Calculated properties

Calculations on AgMnI4 (space group I-4) with r2SCAN+U+rVV10 yield a ΔHf of -0.4 eV/atom.
With r2SCAN+rVV10, we obtain for CoNi₃Te₈ (space group C2/m) a mean Bader basin volume V_Bader of Ni of 12.6 Å^3, a mean Bader basin volume V_Bader of Co of 12.1 Å^3 and a mean Bader basin volume V_Bader of Te of 27.8 Å^3.
With r²SCAN, we obtain for Zn₂ScY (space group Fm3̄m) a R(450 nm) of 44 %, a R(550 nm) of 45 %, a R(633 nm) of 53 % and a R(650 nm) of 54 %.
With r2SCAN+U, we obtain for NpPbLiCl₆ (space group P3̄1c) a spin splitting between the valence band edges of 1.61 eV and a CBM offset between the two spin channels of 0.36 eV.
Calculations on CrLiRb₂S₄ (space group Fddd) with r2SCAN+rVV10 yield a local magnetic moment on Cr of 1.11 μB and a local magnetic moment on S of -0.05 μB.
Calculations on K3Hg(NO2)4(NO3) (space group Pnma) with r²SCAN yield a mh* along a of 5.9 m₀, an effective mass of holes in the b direction of 21 m₀ and a c-axis hole effective mass of 32 m₀.
With r²SCAN, we obtain for PuRu2Si2 (space group Fmmm) (+3.6% biaxial strain in the (001) plane, other dimensions held) (remark: not the ground state) a magnetic moment per atom of 0.0 μ_B/atom.
Calculations on holes in the valence band of α-PtNa₂O₃ with r2SCAN + SOC yield a Seebeck coefficient S at T = 300 K and doping concentration 1e+18 cm⁻³ of 738 μV K⁻¹, a Seebeck coefficient S at T = 300 K and doping concentration 1e+19 cm⁻³ of 540 μV K⁻¹, a Seebeck coefficient S at T = 300 K and doping concentration 1e+20 cm⁻³ of 343 μV K⁻¹ and a Seebeck coefficient S at T = 300 K and doping concentration 1e+21 cm⁻³ of 158 μV K⁻¹.
Calculations on cubic zinc(II) sulfide with rev-vdW-DF2 yield a bulk elastic modulus of 73 GPa. When it is measured, the bulk modulus is 75.2 GPa (sphalerite, isotropic polycrystal average).
Calculations on Tl₂PbCuN₆O₁₂ (space group Fmmm) with r2SCAN shifted to the HSE06 gap yield a computed offset of the absorption onset above the band gap of 0.16 eV, a photon energy at which the direct absorption coefficient reaches 10 μm⁻¹ of 3.46 eV, an α_dir(589 nm) of 0.00 per μm and an ideal solar conversion efficiency of a 0.5 micron thick PV cell without phonon-assisted absorption of 11.4 %.
With HSE, we obtain for Sr3Y2MoO9 (space group P-3m1) a computed band gap of 3.2 eV.
Calculations on a La₀.₈Y₀.₂O₁.₂₉N₀.₁₄/gallium nitride gate stack with r2SCAN with hybrid band edges (remark: a learned potential made the glass) yield a hole barrier height of -0.432 eV.